Simulation summary

- tetragonal W2Ru2GeSi7 (space group P4mm): MACE-MPA-0 (machine-learned potential) G_Hill 91.02 GPa, VRH-averaged elastic modulus E 239.3 GPa, elastic modulus C11 273.8 GPa, elastic modulus C12 192.5 GPa, elastic modulus C13 146.1 GPa, elastic modulus C33 438.5 GPa
- monoclinic La4Bi2PN2 (space group C2/m): r2SCAN+rVV10 average interband dielectric loss factor ε″ over the 800–2500 nm band 4.2
- orthorhombic B2SO6 (space group Ibam), calculated at 600 K: r2SCAN median MFP of heat-carrying phonons 3.6 nm, median vg (heat carriers) 4.1 km s⁻¹, median phonon scattering time for heat-carrying modes 0.91 ps
- monoclinic Pd(NO3)2 (space group P2_1/c), (100)-oriented surface, top layer half a plane of O, then O, from the bulk band edges: HSE06 conduction band minimum below the vacuum level 4.78 eV